Computed values

Formula & Space group & Theory & Vzz(Sn) [×10²¹ V/m²] & η of the EFG at Sn \\
\hline
Sr3SnS4 & #25 & r2SCAN+rVV10 & 6.62 & 0.42 \\